## CuAgAl10 in C2/m
MACE-MPA-0 (machine-learned potential) results
volume: 16.1 Å³/atom

## wurtzite InP in P63mc, +1.5% uniaxial strain along [1-100], other dimensions held
Vashishta (force field) results
lowest optical phonon at the zone centre (negative if imaginary): 78.75 cm⁻¹

## ordered Mg0.5Cd0.5Te in P-4m2
GW (G0W0 from r2SCAN) results
theoretical least direct gap: 2.85 eV
quasiparticle weight at valence top: 0.78
quasiparticle weight at conduction bottom: 0.80
theoretical band gap with spin-orbit coupling: 2.59 eV
theoretical least direct gap with spin-orbit coupling: 2.59 eV

## HfNbAg in P4/nmm
PET-OMat-S (machine-learned potential) results
volume: 19.1 Å³/atom

## La3Pd6Ag2 in Im-3m
r2SCAN meta-GGA results
quadrupole coupling size (Pd): 201 MHz
highest NQR line (Pd): 53.5 MHz
field gradient Vzz (Ag): 16.5 ×10²¹ V/m²
field gradient's asymmetry (Ag): 0.00

## ZnSe in R3m, electrons
r2SCAN with spin–orbit coupling results
Seebeck coefficient at 900 K (doping 1e+18 per cm³): -380 μV/K
Seebeck coefficient at 900 K (doping 1e+19 per cm³): -193 μV/K
Seebeck coefficient at 900 K (doping 1e+20 per cm³): -66 μV/K

## NiInZrSe3 in Cmcm
r2SCAN meta-GGA results
states at the Fermi level: 0.35 per eV per atom

## La4Ti3O12 in R-3, +2.25% biaxial strain in the (0001) plane, other dimensions held
DFT (PBEsol) results
lowest optical phonon at the zone centre (negative if imaginary): 56.99 cm⁻¹
mean electronic relative permittivity: 6.058
long-wavelength refractive index (mean over directions): 2.461
birefringence (extraordinary less ordinary index): -0.187

## double perovskite Sr2ScTaO6 in P21/c, substitutional vanadium on the scandium site
r2SCAN with HSE06 band edges results
emission width at 300 K (electron capture at charge +2): 0.63 eV

## Na2MgAlF7 weberite
HSE06 hybrid DFT results
electronic permittivity: 1.82
refractive index: 1.35
birefringence: 0.003
reflectance below the gap: 0.022
electronic polarisability: 6.58 Å³ per formula unit
lab value: refractive index 1.346 (weberite, at 589 nm, least principal value)

## LaSc2Au4Zn in R-3m
r2SCAN meta-GGA results
mean Bader basin volume (La): 22.9 Å³
mean Bader basin volume (Sc): 11.2 Å³
mean Bader basin volume (Au): 27.4 Å³
mean Bader basin volume (Zn): 14.1 Å³

## MnCo5Ga4 in P4/mmm
r2SCAN meta-GGA results
density: 8.92 g/cm³
energy above competing phases: 13 meV/atom
cohesive energy: 4.02 eV/atom
states at Fermi level: 0.35 per eV per atom

## C14H11LiO4 in P-1, substitutional chlorine on the oxygen site (Cl_O), site 2i at 0.34 0.28 0.1
r2SCAN+rVV10 with HSE06 band edges results
zero phonon line (hole capture at charge 0): 2.69 eV
relaxation energy (hole capture at charge 0): 0.93 eV
mean phonon energy (hole capture at charge 0): 90 meV
lower bound on the Huang Rhys factor (hole capture at charge 0): 10.3
classical barrier to nonradiative capture (hole capture at charge 0): 0.83 eV
emission peak if radiative (hole capture at charge 0): 1.76 eV

## Hf5Al6C9 in P-3m1
r2SCAN meta-GGA results
density: 8.17 g/cm³
energy above competing phases: 20 meV/atom
cohesive energy: 6.75 eV/atom
states at Fermi level: 0.08 per eV per atom

## TaVO4F2 in P1
the RPA on formation and cohesion (on r2SCAN's orbitals) results
formation energy by the RPA: -2.74 eV per atom

## Mo2IrSi3 in P4/mmm
HSE06 hybrid DFT results
volume: 13.4 Å³/atom

## NbPdS2 in R-3m
PET-OMat-S (machine-learned potential) results
elastic constant C44: 19.47 GPa
Poisson's ratio (Hill average): 0.330
longitudinal speed of sound in a polycrystal: 4.943 km/s
transverse speed of sound in a polycrystal: 2.491 km/s
elastic Debye temperature: 316.4 K

## TlErTe2 in R-3m
r2SCAN+rVV10 shifted to the HSE06 gap results
refractive index at 589 nm (across c): 3.35
refractive index at 589 nm (along c): 3.44

## BaIn2(P2O7)2 in C2/c, at 600 K
r2SCAN meta-GGA results
lattice thermal conductivity (a): 1.1 W/(m K)
lattice thermal conductivity (b): 0.71 W/(m K)
lattice thermal conductivity (c): 1.0 W/(m K)

## L12 TiRh3, (110) surface plane
r2SCAN meta-GGA results
surface energy: 2.53 J/m2

## LaMg3Ir2 in C2/m, Mössbauer signal from 193Ir nuclei
r2SCAN meta-GGA results
mean isomer shift against Ir metal: 1.84 mm/s

## YNiAuSi2 in I-4m2
r2SCAN meta-GGA results
states at the Fermi level: 0.35 per eV per atom

## YZnAl in P63/mmc
vdW-DF-cx results
theoretical band gap: 0.00 eV

## Ag2Cr2RhS6 in C2/m, at 300 K
r2SCAN meta-GGA results
median free path (heat carriers): 22 nm
median speed (heat carriers): 2.6 km/s
median lifetime (heat carriers): 8.0 ps